First-principles data

MnTiBr5 [C2221]; r²SCAN+U+rVV10; net moment: 0.00 μB/formula unit
La2Si2Te [P-6m2]; DFT (r2SCAN); magnetic moment: 0.00 μB per formula unit